DFT results

We ran hybrid DFT (HSE06) on cubic Ba2ScIrO6 [Fm-3m, #225] and found that its theoretical band gap E_g is 0.6 eV.

When hexagonal LaCo2Ge [P63/mmc, #194] is calculated with DFT (r2SCAN), the average cobalt spin moment with its induced spin polarisation included is 1.42 Bohr magnetons.

When orthorhombic CsRbSbF5 [Amm2, #38] (-1.6% biaxial strain in the (100) plane) is calculated with DSH, the theoretical E_g (direct) is 8.604 eV.

When monoclinic BiCr8TiSn7As7O48 [C2, #5] is calculated with r²SCAN+U (remark: the magnetic order is undecided), the magnetic moment is 0.1 μ_B/atom.

When monoclinic La5W2O12 [C2/m, #12] is calculated with r²SCAN+U, the B/G is 2.50, the longitudinal sound velocity is 5.69 km/s, the speed of sound (transverse waves) is 2.91 km/s, the average acoustic velocity is 3.26 km/s, the Debye temp. is 390 K and the minimal lattice thermal conductivity (k_min) is 1.0 W/mK.

We ran r²SCAN+rVV10 with HSE06 band edges on a SnO2(110) [P42/mnm]/AlGaN2(010) [Pmc21] [wurtzite (10-10)] junction and found that its ΔE_v (film relative to the substrate) is -1.35 eV and its ΔE_c (film relative to the substrate) is -2.88 eV.

When rhombohedral Sc2SnTe4 [R-3m, #166] is calculated with DFT (r2SCAN), the magnetic moment is 0.0 μ_B/atom.

We ran DFT (r2SCAN) on orthorhombic LiTa2SbO8 [Cmmm, #65] and found that its m_e* (DOS) is 0.98 m0, its N_C (300 K) is 2.4e+19 per cm³, its energy separation between the two lowest conduction bands is 1.60 eV, its hole mass is 1.9 m0, its density of states effective mass of holes is 1.8 m0 and its effective density of states in the valence band at 300 K is 6.3e+19 per cm³.

We ran r²SCAN+U+rVV10 on TlPbCoCl5 [C2/c] and found that its average cobalt spin moment with its induced spin polarisation included is 3 Bohr magnetons.

When monoclinic Cs4MoWO4S4 [C2, #5] is calculated with DFT (PBEsol), the average high-frequency dielectric constant is 3.394 and the direction-averaged n(0) is 1.842.

When monoclinic ScSbO3 [C2/m, #12] is calculated with DFT (r2SCAN), the hole eff. mass (directional harmonic avg.) is 1.326 m0.

We ran r²SCAN+rVV10 on I-42d CuGaS2(110) on F-43m BeSe(110) and found that its W_sep is 1.40 J m⁻², its smallest atom-to-atom distance between the two slabs is 2.06 angstrom and its interface dipole is 0.03 eV.